Computed values

Calculations on cubic iron nickel germanide Fe₁₂NiGe₃ (space group Pm3̄m) with r2SCAN yield an unscreened plasma energy of the conduction electrons of 4.84 eV, a lowest bulk plasmon energy of 16.71 eV, an opaque-surface solar absorptance α_sol of 39 %, a T_vis of a 10 nm film of 20 % and an absorptive part ε_2 of the interband dielectric function averaged from 800 to 2500 nm of 28. With HSE06, we obtain for tetragonal InAsO₄ (indium arsenate) (space group I4₁/a) (using the BiAsO₄ cell parameters) a softest optical mode frequency at q = 0 (negative if unstable) of -66.07 cm⁻¹. With r2SCAN+rVV10, we obtain for CaIn2I8 (space group C2/m) an abs(C_Q) for In of 94.3 MHz and a frequency of the uppermost In NQR line of 15.0 MHz. Calculations on conduction electrons in orthorhombic Ba₅ZrN₄F₂ (space group Amm2) with r2SCAN + SOC yield a Seebeck coefficient at 600 K and a carrier concentration of 1e+18 cm⁻³ of -536 μV/K, a Seebeck coefficient at 600 K and a carrier concentration of 1e+19 cm⁻³ of -340 μV/K, a Seebeck coefficient at 600 K and a carrier concentration of 1e+20 cm⁻³ of -159 μV/K and a Seebeck coefficient at 600 K and a carrier concentration of 1e+21 cm⁻³ of -46 μV/K.